| compound | space group | method | result |
|---|---|---|---|
| Sc<sub>4</sub>Cd<sub>3</sub>Al | P4/mmm, no. 123 | r2SCAN | energy above hull 4 meV/atom; cohesive energy 3.22 eV/atom; states at Fermi level 0.76 per eV per atom; unenhanced Sommerfeld coefficient 14.32 mJ/(mol K²); density 5.33 g/cm³ |
| MgNiP | Pnma | r2SCAN | energy above hull 23 meV/atom; cohesive energy 3.90 eV/atom; states at Fermi level 0.42 per eV per atom; unenhanced Sommerfeld coefficient 3.00 mJ/(mol K²); density 4.70 g/cm³ |
| Ti<sub>3</sub>Mn<sub>2</sub>Ag | P4/mmm, no. 123 | r2SCAN | energy above hull 21 meV/atom; cohesive energy 3.98 eV/atom; states at Fermi level 0.55 per eV per atom; unenhanced Sommerfeld coefficient 7.80 mJ/(mol K²); density 6.92 g/cm³ |
| Ba<sub>2</sub>IrSbN | P4/mmm, no. 123 | r²SCAN+rVV10 | energy above hull 70 meV/atom; cohesive energy 4.78 eV/atom; states at Fermi level 0.30 per eV per atom; unenhanced Sommerfeld coefficient 3.55 mJ/(mol K²); density 7.34 g/cm³; formation energy with spin-orbit coupling -0.854 eV/atom |
| Ca<sub>3</sub>Pt<sub>5</sub>Al<sub>6</sub> | Pmmn, no. 59 | r2SCAN | energy above hull 18 meV/atom; cohesive energy 5.06 eV/atom; states at Fermi level 0.43 per eV per atom; unenhanced Sommerfeld coefficient 14.1 mJ/(mol K²); density 8.22 g/cm³; formation energy with spin-orbit coupling -1.028 eV/atom |
| AcS | Fm-3m, no. 225 | r²SCAN+rVV10 | energy above hull 0.0 meV/atom; cohesive energy 5.79 eV/atom; states at Fermi level 0.53 per eV per atom; unenhanced Sommerfeld coefficient 2.48 mJ/(mol K²); density 7.68 g/cm³; formation energy with spin-orbit coupling -2.320 eV/atom |
| HfVMn<sub>2</sub> | Fm-3m, no. 225 | r2SCAN | energy above hull 158 meV/atom; cohesive energy 4.41 eV/atom; states at Fermi level 0.98 per eV per atom; unenhanced Sommerfeld coefficient 9.24 mJ/(mol K²); density 9.02 g/cm³; formation energy with spin-orbit coupling -0.046 eV/atom |
| Cs3S6Tb2U | C2/m, No. 12 | r²SCAN+rVV10 | energy above hull 6 meV/atom; states at Fermi level 0.14 per eV per atom; unenhanced Sommerfeld coefficient 4.0 mJ/(mol K²); density 5.40 g/cm³; net moment without 4f moments 3 μB per formula unit; formation energy with spin-orbit coupling -2.012 eV/atom |